* Hg2ZnTe3 (space group Cc), (22-1) surface: r2SCAN+rVV10 surface energy 0.36 J/m2
* Cs3VO2S2 (space group Imm2), (100) surface, thickness t = 16.3 Å: HISS (remark: doubtful: it includes the strain energy of another functional's geometry) surface energy 0.05 J/m2
* TiVO3 (space group R-3), (01-12) surface, O termination above O and TiV: r2SCAN+U surface energy 1.38 J/m2
* Ag3AsS4 (space group Pmn21), (100) surface, thickness t = 7.7 Å: PET-OMat-S (machine-learned potential) surface energy 0.20 J/m2
* Sn6AsTe3S2 (space group C2/m), (010) surface, thickness t = 19.1 Å: vdW-DF-cx (remark: doubtful: it includes the strain energy of another functional's geometry) surface energy 0.45 J/m2
* Y4N3 (space group R-3m), (11-20) surface, 5.2 Å film: HSE06 (remark: doubtful: it includes the strain energy of another functional's geometry) surface energy 1.86 J/m2
* Ru2Si (space group Pnma), (010) surface, thickness t = 4.0 Å: PET-OMat-S (machine-learned potential) surface energy 2.27 J/m2
* Hf2Ti2N3 (space group C2/m), (001) surface, thickness t = 10.1 Å: PBEsol surface energy 2.27 J/m2